First-principles data

crystal, symmetry, functional, remark, result
Al(OH)₂Br·2H₂O, C2/c, HSE06, -, high-frequency dielectric constant 2.40; refr. index 1.55; birefringence Δn 0.059; below-gap reflectance 0.046; electronic polarizability 9.78 Å³ per formula unit
MgScRhO₄, Imma, HSE06, -, high-frequency dielectric constant 4.29; refr. index 2.07; birefringence Δn 0.188; below-gap reflectance 0.122; electronic polarizability 9.95 Å³ per formula unit
BaSnSiS₄, P2₁/m, r²SCAN and r²SCAN+rVV10, has imaginary modes, high-frequency dielectric constant 5.95; refr. index 2.44; birefringence Δn 0.079; below-gap reflectance 0.175; electronic polarizability 26.0 Å³ per formula unit; highest longitudinal-optic (LO) polar mode frequency 569 cm^-1
Ba2TiGe2O8, P4bm, r2SCAN, -, high-frequency dielectric constant 3.28; ionic dielectric constant 18.0; refr. index 1.81; birefringence Δn 0.034; below-gap reflectance 0.083; electronic polarizability 21.2 Å³ per formula unit